Task: estimate the r²SCAN result for La8Ir4Ag (C2/m).
Answer: La 5d partial density of states at the Fermi level per eV per La atom 0.82, La 4f partial density of states at the Fermi level per eV per La atom 0.069, Ir 5d partial density of states at the Fermi level per eV per Ir atom 0.12 and Ag 4d partial density of states at the Fermi level per eV per Ag atom 0.026

Task: estimate the r²SCAN result for Zr2NiBi (P21/m).
Answer: Zr 4d partial density of states at the Fermi level per eV per Zr atom 0.89, Ni 3d partial density of states at the Fermi level per eV per Ni atom 0.53, Bi 6s partial density of states at the Fermi level per eV per Bi atom 0.007 and Bi 6p partial density of states at the Fermi level per eV per Bi atom 0.12

Q: What does r²SCAN give for La2Ga4Al3 (Cmce)?
A: The La 5d partial density of states at the Fermi level per eV per La atom is 0.46, the La 4f partial density of states at the Fermi level per eV per La atom is 0.11, the Ga 4s partial density of states at the Fermi level per eV per Ga atom is 0.056, the Ga 4p partial density of states at the Fermi level per eV per Ga atom is 0.32 and the Al 3p partial density of states at the Fermi level per eV per Al atom is 0.16.

Q: What does r2SCAN+U give for Cs2NpV3F12 (C2/m)?
A: The Np 6d partial density of states at the Fermi level per eV per Np atom is 0.030, the Np 5f partial density of states at the Fermi level per eV per Np atom is 0.044, the V 3d partial density of states at the Fermi level per eV per V atom is 2.14 and the F 2p partial density of states at the Fermi level per eV per F atom is 0.067.

Task: estimate the r²SCAN result for Nb6Mo3Rh (P21/m).
Answer: Nb 4d partial density of states at the Fermi level per eV per Nb atom 0.53, Mo 4d partial density of states at the Fermi level per eV per Mo atom 0.57 and Rh 4d partial density of states at the Fermi level per eV per Rh atom 0.48

Q: What does r²SCAN give for NaVSe2 (R-3m)?
A: The V 3d partial density of states at the Fermi level per eV per V atom is 0.37 and the Se 4p partial density of states at the Fermi level per eV per Se atom is 0.10.

Task: estimate the r²SCAN result for ThCu4Si3 (P4/mmm).
Answer: Th 6d partial density of states at the Fermi level per eV per Th atom 0.34, Th 5f partial density of states at the Fermi level per eV per Th atom 0.24, Cu 3d partial density of states at the Fermi level per eV per Cu atom 0.097 and Si 3p partial density of states at the Fermi level per eV per Si atom 0.26

Q: What does r²SCAN give for Pd5PtSn2 (Pbam)?
A: The Pd 4d partial density of states at the Fermi level per eV per Pd atom is 0.23, the Pt 5d partial density of states at the Fermi level per eV per Pt atom is 0.31, the Sn 5s partial density of states at the Fermi level per eV per Sn atom is 0.015 and the Sn 5p partial density of states at the Fermi level per eV per Sn atom is 0.030.

Q: What does r²SCAN give for LaPdSbH (P3m1)?
A: The La 5d partial density of states at the Fermi level per eV per La atom is 0.25, the La 4f partial density of states at the Fermi level per eV per La atom is 0.055, the Pd 4d partial density of states at the Fermi level per eV per Pd atom is 0.21, the Sb 5s partial density of states at the Fermi level per eV per Sb atom is 0.002, the Sb 5p partial density of states at the Fermi level per eV per Sb atom is 0.21 and the H 1s partial density of states at the Fermi level per eV per H atom is 0.071.

Task: estimate the r²SCAN result for YMg2Ag2 (P-3m1).
Answer: Y 4d partial density of states at the Fermi level per eV per Y atom 1.22 and Ag 4d partial density of states at the Fermi level per eV per Ag atom 0.035

Task: estimate the r²SCAN result for RhPt9Al2 (P4/mmm).
Answer: Rh 4d partial density of states at the Fermi level per eV per Rh atom 1.99, Pt 5d partial density of states at the Fermi level per eV per Pt atom 0.92 and Al 3p partial density of states at the Fermi level per eV per Al atom 0.12

Q: What does r²SCAN give for CsCl-type LiPd?
A: The Pd 4d partial density of states at the Fermi level per eV per Pd atom is 0.25.